First-principles data

* RbLi2Sc3O6 (space group P63/mmc), (0001) surface: band alignment in G0W0 (on r²SCAN's bands) surface ionisation energy by G0W0 at the most stable face 2.41 eV, surface electron affinity by G0W0 -3.81 eV
* Cd4ZnTe5 (space group R3m), (01-120) face: band alignment in G0W0 (on r²SCAN's bands) surface ionisation energy by G0W0 at the most stable face 6.22 eV, surface electron affinity by G0W0 4.44 eV